* NaLiZnO$_{2}$ in C2/m: DFT-r2SCAN volume of the conventional unit cell (Z = 4) 220.0 Å³
* Ti2Ni2SiGe in P21/m: DFT-HSE06 cell volume V 158.9 Å³, number of formula units Z 2
* Ca$_{7}$MgPt$_{24}$O$_{48}$ in Cmmm: DFT-r2SCAN unit cell volume 1886 Å³, number of atoms in the cell 160, volume per atom 11.79 Å³
* Sb$_{3}$Al$_{2}$PAs$_{4}$ in R3m: DFT-HSE06 unit-cell volume (hexagonal axes) 889.0 Å³, number of formula units Z 3, volume per atom 29.63 Å³
* In$_{4}$Se$_{3}$S in P3m1: PET-OMAD-S+D3(BJ) (machine-learned potential) volume of the conventional unit cell 212.5 Å³, number of formula units Z 1, volume per atom 26.57 Å³
* MnTiF$_{6}$ in P$\bar{1}$: PET-OMat-S (machine-learned potential) volume of the unit cell (Z = 1) 126.1 Å³
* β-Li$_{3}$N: SevenNet-l3i5 (machine-learned potential) volume of the unit cell 69.97 Å³, number of atoms in the cell 8, volume per atom 8.746 Å³
* Li$_{2}$PtSb in F$\bar{4}$3m: DFT-r2SCAN volume of the unit cell (16 atoms) 251.2 Å³
* PbSn$_{3}$TeSe$_{3}$ in Amm2: PET-MAD-S 1.6 (machine-learned potential) cell volume (16 atoms) 477.9 Å³
* LaSbAl$_{2}$O$_{6}$ in I$\bar{4}$2m: SevenNet-l3i5 (machine-learned potential) conventional cell volume (Z = 2) 218.7 Å³
* InAuSb in F$\bar{4}$3m: DFT-r2SCAN unit-cell volume 303.3 Å³, number of atoms in the cell 12
* MgPb$_{3}$S$_{4}$ in P3m1: PET-OMat-S (machine-learned potential) conventional cell volume 255.2 Å³, number of formula units Z 1, volume per atom 31.90 Å³
* Tb4HgS2 in R-3m: DFT-r2SCAN unit cell volume (hexagonal axes) 529.0 Å³, number of atoms in the cell 21, volume per atom 25.19 Å³
* HfPt$_{2}$Se$_{6}$ in R$\bar{3}$: r²SCAN+D3(BJ) unit cell volume (hexagonal axes) 627.1 Å³, number of atoms in the cell 27
* Pd$_{3}$P$_{2}$Se$_{6}$S$_{2}$ in P$\bar{3}$m1: r²SCAN+rVV10 unit cell volume 325.4 Å³, number of formula units Z 1
* dhcp Pd: DFT-PBEsol unit cell volume (4 atoms) 58.39 Å³, volume per atom 14.60 Å³
* MgScRhPt in P-42m: DFT-PBEsol cell volume V (Z = 4) 252.2 Å³, volume per atom 15.77 Å³
* LaAuSn in P6$_{3}$mc: MACE-MPA-0 (machine-learned potential) unit-cell volume 158.4 Å³, number of formula units Z 2, volume per atom 26.39 Å³
* WNi8 in I4/mmm: DFT-PBEsol conventional cell volume (Z = 2) 195.4 Å³
* LaNiGe$_{3}$ in Fmm2: MACE-MPA-0 (machine-learned potential) unit cell volume 384.8 Å³, number of atoms in the cell 20
* PbCaTiZrO$_{6}$ in F$\bar{4}$3m: DFT-PBE conventional cell volume (40 atoms) 528.9 Å³, volume per atom 13.22 Å³
* WV2Ru in Fm-3m: DFT-PBE volume of the conventional unit cell 225.9 Å³, number of atoms in the cell 16
* ScZrGaAl in P2/m: DFT-r2SCAN unit cell volume 75.64 Å³, number of formula units Z 1, volume per atom 18.91 Å³
* Sc$_{5}$SbSe$_{4}$ in Immm: DFT-r2SCAN unit cell volume 428.0 Å³, number of formula units Z 2